Calculated properties

OsO2F3 (Pc), 189Os Mössbauer spectrum by r2SCAN+rVV10 => average isomer shift relative to a ¹⁸⁹Ir source -1.75 mm/s